First-principles data

| Crystal | Symmetry | Theory | Unit cell volume (16 atoms) [Å³] | Volume per atom [Å³] |
|---|---|---|---|---|
| Ag2YInSe4 | I-4, #82 | revPBE | 493.9 | 30.87 |